Computed values

Q: What does PBE give for tetragonal TlS (I4/mcm)?
A: The unit-cell parameter c is 6.972 Å.
When it is measured, a = 7.79, c = 6.79 Å (tetragonal).

Q: What does r2SCAN give for Ti4ZnGe7 (I-4m2)?
A: The real part of the dielectric constant at a wavelength of 633 nm is 12 and the absorptive part ε_2 of the complex permittivity for 633 nm light is 26.

Task: estimate the r2SCAN+rVV10 result for C14H8N4S6 (No. 2).
Answer: minimum C–H interatomic distance 1.09 Å, minimum C–N interatomic distance 1.15 Å, distance between nearest carbon atoms 1.35 Å and minimum C–S interatomic distance 1.73 Å

Task: estimate the r2SCAN result for Pd6MgSb (No. 123).
Answer: real part of the dielectric constant at a wavelength of 633 nm -7.1 and absorptive part ε_2 of the complex permittivity for 633 nm light 25